Calculations on HfZrTi₂O₈ in Cm with DFT (PBEsol) (remark: doubtful: this method may have relaxed the cell to another structure than the given one) yield a conventional cell volume (24 atoms) of 305.7 Å³.

With DFT (PBEsol), we obtain for SiPb in Pm-3m a conventional cell volume (2 atoms) of 45.67 Å³.

With DFT-LDA, we obtain for CoGaGe in P4/nmm (remark: doubtful) a conventional cell volume of 80.90 Å³ and a number of formula units Z of 2.

Calculations on InIr(BO₃)₂ in R-3 with DFT (r2SCAN) yield a conventional cell volume (hexagonal axes, Z = 3) of 296.4 Å³.

With DFT (r2SCAN), we obtain for Au₄Cu₂Zn₃ in C2/m a conventional cell volume (Z = 2) of 270.2 Å³.

Calculations on KCuTiN₂ in P-4m2 with DFT (PBEsol) yield a conventional cell volume of 77.81 Å³, a number of atoms in the cell of 5 and a volume per atom of 15.56 Å³.

With DFT (PBEsol), we obtain for Au₄Sn in I4/m a conventional cell volume (10 atoms) of 181.0 Å³.

Calculations on SnSi₁₁ in P-4m2 with DFT (PBEsol) yield a conventional cell volume of 253.1 Å³ and a number of atoms in the cell of 12.

Calculations on Sn₃GeTe₄ in P2/c with PET-OMat-S (machine-learned potential) yield a conventional cell volume of 508.7 Å³, a number of formula units Z of 2 and a volume per atom of 31.79 Å³.

Calculations on C₇H₉FN₂O₂ in P-1 with r²SCAN+rVV10 yield a conventional cell volume of 367.5 Å³ and a number of formula units Z of 2.

Calculations on Hf₃Ta₂N₅ in C2/m with DFT (PBEsol) yield a conventional cell volume (Z = 2) of 219.4 Å³.

Calculations on BaScAgSe₃ in Cmcm with r²SCAN+D3(BJ) yield a conventional cell volume (24 atoms) of 600.7 Å³ and a volume per atom of 25.03 Å³.

With optPBE-vdW, we obtain for Mo₂PtNi in Pmm2 a conventional cell volume (4 atoms) of 58.23 Å³.

Calculations on La7Nb16N32 in Cm with DFT (r2SCAN) yield a conventional cell volume (110 atoms) of 1401 Å³.

Calculations on ScSbTe in P4/nmm with r²SCAN+rVV10 yield a conventional cell volume of 151.4 Å³ and a number of formula units Z of 2.

Calculations on In₂Te in C2/m with PET-OMat-S (machine-learned potential) (remark: doubtful) yield a conventional cell volume (12 atoms) of 385.8 Å³ and a volume per atom of 32.15 Å³.

With rVV10, we obtain for C₃H₅NO₂ in P-1 a conventional cell volume (Z = 2) of 181.0 Å³ and a volume per atom of 8.227 Å³.

With DFT-LDA, we obtain for β-ThSi₂ a conventional cell volume of 58.77 Å³, a number of formula units Z of 1 and a volume per atom of 19.59 Å³.

Calculations on PtPd₂Zn₆ in C2/m with hybrid DFT (HSE06) yield a conventional cell volume (18 atoms) of 258.2 Å³ and a volume per atom of 14.35 Å³.

With DFT (PBEsol), we obtain for MgGa in P-6m2 a conventional cell volume (Z = 1) of 38.32 Å³.

With SevenNet-l3i5+D3(BJ) (machine-learned potential), we obtain for HgGaAlTe3Se in P1 a conventional cell volume (7 atoms) of 211.3 Å³.

With PET-OMat-S (machine-learned potential), we obtain for PdBiSn in R3m a conventional cell volume (hexagonal axes, 9 atoms) of 224.8 Å³.

With PET-OMAD-S (machine-learned potential), we obtain for Al₂NP in P3m1 a conventional cell volume (Z = 1) of 59.85 Å³ and a volume per atom of 14.96 Å³.

Calculations on MnCoNi₂ in Pmmm with DFT (PBE) (remark: not the ground state) yield a conventional cell volume of 45.84 Å³ and a number of formula units Z of 1.